{"formula": "Au4SrP2", "sg": "R-3m, #166", "xc": "LDA", "unit cell volume (hexagonal axes, 21 atoms) [Å³]": 394.8}